{"formula": "KYCuBr5", "sg": "C2/c", "xc": "r²SCAN+rVV10", "electron mass (at 5° from c) [m_e]": 0.59, "electron mass (along b) [m_e]": 1.5, "electron mass (at 5° from the normal to the bc plane) [m_e]": 1.6}